Simulation summary

With DFT (r2SCAN), we obtain for Zn3(VO)2(PO4)4 (space group Fmm2) an electron band mass of 3.30 m_e.
With DFT (r2SCAN), we obtain for K2Sb2(SO4)F6 (space group P21/c) an electron band mass of 3.70 m_e.
Calculations on Dy2O3 (space group P-3m1) with DFT (r2SCAN) yield an electron band mass of 0.81 m_e.
Calculations on SrMnSi4O10 (space group P4/ncc) with r2SCAN+U yield an electron band mass of 0.69 m_e.
With DFT (r2SCAN), we obtain for Ra2Rh3O8 (space group P-1) an electron band mass of 5.60 m_e.
Calculations on InGaB4N6 (space group Cm) with DFT (r2SCAN) yield an electron band mass of 0.44 m_e.
With r2SCAN+rVV10, we obtain for Cs3NaAg2P2 (space group Pm) an electron band mass of 0.47 m_e.
With DFT (r2SCAN), we obtain for Zn2InPN4 (space group Pmn21) an electron band mass of 0.28 m_e.